1. K6SI2Cl2 (space group C2/m): r²SCAN+rVV10 shifted to the HSE06 gap onset of direct absorption at 1 per μm 3.10 eV, computed onset above band gap 0.11 eV, onset of direct absorption at 10 per μm 4.88 eV, direct absorption at 589 nm 0.00 per μm, efficiency of an ideal solar cell 0.5 μm thick by direct absorption 3.5 %
2. NaScCrCl6 (space group C2/c): r²SCAN+U+rVV10 shifted to the HSE06 gap onset of direct absorption at 1 per μm 3.22 eV, computed onset above band gap 0.06 eV, onset of direct absorption at 10 per μm 6.10 eV, direct absorption at 589 nm 0.00 per μm, efficiency of an ideal solar cell 0.5 μm thick by direct absorption 0.8 %
3. Fr2NpF6 (space group P-3m1): r²SCAN shifted to the HSE06 gap onset of direct absorption at 1 per μm 7.57 eV, computed onset above band gap 3.42 eV, onset of direct absorption at 10 per μm 8.01 eV, direct absorption at 589 nm 0.00 per μm, efficiency of an ideal solar cell 0.5 μm thick by direct absorption 0.0 %
4. ZnBe2S3 (space group Fdd2): r²SCAN shifted to the HSE06 gap onset of direct absorption at 1 per μm 5.20 eV, computed onset above band gap 1.10 eV, onset of direct absorption at 10 per μm 5.55 eV, direct absorption at 589 nm 0.00 per μm, efficiency of an ideal solar cell 0.5 μm thick by direct absorption 0.0 %
5. RbVO2(SO4)·3H2O (space group P21): r²SCAN shifted to the HSE06 gap onset of direct absorption at 1 per μm 4.75 eV, computed onset above band gap 0.06 eV, onset of direct absorption at 10 per μm 4.97 eV, direct absorption at 589 nm 0.00 per μm, efficiency of an ideal solar cell 0.5 μm thick by direct absorption 0.0 %
6. KScGeBr6 (space group P-31c): r²SCAN+rVV10 shifted to the HSE06 gap onset of direct absorption at 1 per μm 3.83 eV, computed onset above band gap 0.00 eV, onset of direct absorption at 10 per μm 3.83 eV, direct absorption at 589 nm 0.00 per μm, efficiency of an ideal solar cell 0.5 μm thick by direct absorption 0.2 %
7. Li2CdNiF6 (space group R3): r²SCAN+U shifted to the HSE06 gap onset of direct absorption at 1 per μm 6.31 eV, computed onset above band gap 0.78 eV, onset of direct absorption at 10 per μm 7.43 eV, direct absorption at 589 nm 0.00 per μm, efficiency of an ideal solar cell 0.5 μm thick by direct absorption 0.0 %
8. K3BiBr6 (space group P21/c): r²SCAN shifted to the HSE06 gap + spin-orbit coupling onset of direct absorption at 1 per μm 3.43 eV, computed onset above band gap 0.06 eV, onset of direct absorption at 10 per μm 3.43 eV, direct absorption at 589 nm 0.00 per μm, efficiency of an ideal solar cell 0.5 μm thick by direct absorption 1.5 %
9. CsBe2UF8 (space group R32): r²SCAN+U shifted to the HSE06 gap onset of direct absorption at 1 per μm 3.54 eV, computed onset above band gap 0.27 eV, onset of direct absorption at 10 per μm 4.53 eV, direct absorption at 589 nm 0.00 per μm, efficiency of an ideal solar cell 0.5 μm thick by direct absorption 0.4 %
10. KBe2NpBr8 (space group R-3): r²SCAN+rVV10 shifted to the HSE06 gap onset of direct absorption at 1 per μm 4.78 eV, computed onset above band gap 1.00 eV, onset of direct absorption at 10 per μm 5.02 eV, direct absorption at 589 nm 0.00 per μm, efficiency of an ideal solar cell 0.5 μm thick by direct absorption 0.0 %
11. Cs2PbCoBr6 (space group C2/m): r²SCAN+U+rVV10 shifted to the HSE06 gap onset of direct absorption at 1 per μm 4.01 eV, computed onset above band gap 0.73 eV, onset of direct absorption at 10 per μm 4.60 eV, direct absorption at 589 nm 0.00 per μm, efficiency of an ideal solar cell 0.5 μm thick by direct absorption 0.4 %
12. C10H8BrN (space group P21/c): r²SCAN+rVV10 shifted to the HSE06 gap onset of direct absorption at 1 per μm 3.03 eV, computed onset above band gap 0.00 eV, onset of direct absorption at 10 per μm 3.32 eV, direct absorption at 589 nm 0.00 per μm, efficiency of an ideal solar cell 0.5 μm thick by direct absorption 4.2 %
13. C12H18O5 (space group P-1): r²SCAN+rVV10 shifted to the HSE06 gap onset of direct absorption at 1 per μm 4.44 eV, computed onset above band gap 0.01 eV, onset of direct absorption at 10 per μm 5.19 eV, direct absorption at 589 nm 0.00 per μm, efficiency of an ideal solar cell 0.5 μm thick by direct absorption 0.0 %
14. Sc3O2F5 (space group Pnma): r²SCAN shifted to the HSE06 gap onset of direct absorption at 1 per μm 6.86 eV, computed onset above band gap 0.07 eV, onset of direct absorption at 10 per μm 7.17 eV, direct absorption at 589 nm 0.00 per μm, efficiency of an ideal solar cell 0.5 μm thick by direct absorption 0.0 %
15. C14H10N2O (space group P21): r²SCAN+rVV10 shifted to the HSE06 gap onset of direct absorption at 1 per μm 2.97 eV, computed onset above band gap 0.02 eV, onset of direct absorption at 10 per μm 2.98 eV, direct absorption at 589 nm 0.00 per μm, efficiency of an ideal solar cell 0.5 μm thick by direct absorption 4.9 %
16. Ca3GeSi2O9 (space group P-1): r²SCAN shifted to the HSE06 gap onset of direct absorption at 1 per μm 6.52 eV, computed onset above band gap 0.27 eV, onset of direct absorption at 10 per μm 7.33 eV, direct absorption at 589 nm 0.00 per μm, efficiency of an ideal solar cell 0.5 μm thick by direct absorption 0.0 %
17. K2HgTiO4 (space group C2): r²SCAN shifted to the HSE06 gap onset of direct absorption at 1 per μm 4.66 eV, computed onset above band gap 0.83 eV, onset of direct absorption at 10 per μm 4.88 eV, direct absorption at 589 nm 0.00 per μm, efficiency of an ideal solar cell 0.5 μm thick by direct absorption 0.0 %
18. MnAl2SeS3 (space group P1): r²SCAN shifted to the HSE06 gap onset of direct absorption at 1 per μm 3.80 eV, computed onset above band gap 0.13 eV, onset of direct absorption at 10 per μm 4.37 eV, direct absorption at 589 nm 0.00 per μm, efficiency of an ideal solar cell 0.5 μm thick by direct absorption 0.3 %
19. MgC2O4 (space group P21/c): r²SCAN shifted to the HSE06 gap onset of direct absorption at 1 per μm 5.32 eV, computed onset above band gap 0.03 eV, onset of direct absorption at 10 per μm 5.98 eV, direct absorption at 589 nm 0.00 per μm, efficiency of an ideal solar cell 0.5 μm thick by direct absorption 0.0 %
20. Pb(PF6)2 (space group P-4m2): r²SCAN+rVV10 shifted to the HSE06 gap onset of direct absorption at 1 per μm 8.26 eV, computed onset above band gap 0.16 eV, onset of direct absorption at 10 per μm 8.26 eV, direct absorption at 589 nm 0.00 per μm, efficiency of an ideal solar cell 0.5 μm thick by direct absorption 0.0 %
21. CaPtF6 (space group P-31c): r²SCAN shifted to the HSE06 gap onset of direct absorption at 1 per μm 5.10 eV, computed onset above band gap 0.24 eV, onset of direct absorption at 10 per μm 7.36 eV, direct absorption at 589 nm 0.00 per μm, efficiency of an ideal solar cell 0.5 μm thick by direct absorption 0.0 %
22. Rb3Pr2PmS6 (space group C2/m): r²SCAN+rVV10 shifted to the HSE06 gap (remark: 4f levels left out) onset of direct absorption at 1 per μm 3.56 eV, computed onset above band gap 0.43 eV, onset of direct absorption at 10 per μm 3.67 eV, direct absorption at 589 nm 0.00 per μm, efficiency of an ideal solar cell 0.5 μm thick by direct absorption 0.9 %
23. RbAuSe (space group Cmcm): r²SCAN+rVV10 shifted to the HSE06 gap onset of direct absorption at 1 per μm 3.29 eV, computed onset above band gap 0.63 eV, onset of direct absorption at 10 per μm 3.62 eV, direct absorption at 589 nm 0.00 per μm, efficiency of an ideal solar cell 0.5 μm thick by direct absorption 2.4 %
24. K8Cr4UO18(NO3)2 (space group P-1): r²SCAN shifted to the HSE06 gap onset of direct absorption at 1 per μm 4.70 eV, computed onset above band gap 0.46 eV, onset of direct absorption at 10 per μm 4.88 eV, direct absorption at 589 nm 0.00 per μm, efficiency of an ideal solar cell 0.5 μm thick by direct absorption 0.0 %